Calculated properties

1. CrPdO$_2$ delafossite: r²SCAN+U vibrational entropy at 50 K 4.4 J/(mol K), vibrational entropy at 100 K 17.2 J/(mol K), vibrational entropy at 200 K 46.0 J/(mol K), vibrational entropy at 298 K 72.0 J/(mol K), vibrational entropy at 600 K 130.4 J/(mol K), vibrational entropy at 1000 K 178.8 J/(mol K)
2. tetragonal BaCu$_9$Si$_4$ (barium copper silicide) in I4/mcm: r²SCAN vibrational entropy at 50 K 29 J/(mol K), vibrational entropy at 100 K 123 J/(mol K), vibrational entropy at 200 K 298 J/(mol K), vibrational entropy at 298 K 423 J/(mol K), vibrational entropy at 600 K 657 J/(mol K), vibrational entropy at 1000 K 833 J/(mol K)
3. SrMn(PO4)2 in P-3: r²SCAN+U vibrational entropy at 50 K 14 J/(mol K), vibrational entropy at 100 K 52 J/(mol K), vibrational entropy at 200 K 132 J/(mol K), vibrational entropy at 298 K 202 J/(mol K), vibrational entropy at 600 K 362 J/(mol K), vibrational entropy at 1000 K 502 J/(mol K)
4. cubic Fe$_2$Mn$_3$Ge$_3$O$_{12}$ in Ia$\bar{3}$d: r²SCAN+U vibrational entropy at 50 K 26 J/(mol K), vibrational entropy at 100 K 102 J/(mol K), vibrational entropy at 200 K 264 J/(mol K), vibrational entropy at 298 K 402 J/(mol K), vibrational entropy at 600 K 700 J/(mol K), vibrational entropy at 1000 K 942 J/(mol K)